Simulation summary

RbYRuH6 (No. 216) | PBEsol | frequency of the lowest Γ-point optical mode (negative values denote imaginary frequencies): 75.05 1/cm | mean high-frequency relative permittivity: 5.490 | n_avg (long-wavelength limit, mean over directions): 2.343 | n_e − n_o: 0.000
Mg3HgTe3Se (No. 160) | mBEEF | average volume per atom: 32.3 Å³/atom